Simulation summary

GFN1-xTB (tight binding) run on Al3BAs4 in Pmm2, orthorhombic finished: cell volume = 154.1 Å³, number of atoms in the cell = 8
r²SCAN run on RhVO4 in P43, tetragonal finished: cell volume = 247.2 Å³, number of atoms in the cell = 24
GGA-PBEsol run on Cu2MnGeSe3Te in Cm, monoclinic finished: cell volume (Z = 2) = 364.6 Å³
r²SCAN+rVV10 run on Zr3CO4 in P21/m, monoclinic finished: cell volume (80 atoms) = 970.4 Å³
GGA-PBEsol run on CdMnTe2 in P-3m1, trigonal (remark: not the ground state) finished: cell volume = 99.97 Å³, number of formula units Z = 1, volume per atom = 24.99 Å³
PET-OMat-S (machine-learned potential) run on SrLaPd2As2 in C2/m finished: cell volume (12 atoms) = 282.5 Å³
r²SCAN run on wurtzite InN in P63mc, hexagonal finished: cell volume = 62.36 Å³, number of formula units Z = 2, volume per atom = 15.59 Å³
MACE-MPA-0 (machine-learned potential) run on HfZr3V2N6 in P-3m1, trigonal finished: cell volume = 135.3 Å³, number of formula units Z = 1
LAK run on ZrMo2SiC4 in P3m1, trigonal finished: cell volume = 105.8 Å³, number of formula units Z = 1
revPBE+D3 run on Cs3Nb2AsSe11 in Cc, monoclinic finished: cell volume (Z = 4) = 2070 Å³, volume per atom = 30.44 Å³
optB88-vdW run on InGaSeTe in P3m1 finished: cell volume = 252.9 Å³, number of formula units Z = 2
PET-OMat-S (machine-learned potential) run on TaCrSi3C5 in P3m1, trigonal finished: cell volume (10 atoms) = 113.3 Å³